{"compound": "ScHf2AlC", "space_group": "P4/mmm", "method": "r²SCAN", "mean interband ε2 from 800 to 2500 nm": 4.9}
{"compound": "Sr7H12Cl2", "space_group": "P-6", "system": "holes in the valence band", "method": "r2SCAN+SOC", "highest power factor over relaxation time (300 K) [×10¹⁰ W/(m K² s)]": 12, "highest power factor over relaxation time (600 K) [×10¹⁰ W/(m K² s)]": 21, "highest power factor over relaxation time (900 K) [×10¹⁰ W/(m K² s)]": 27}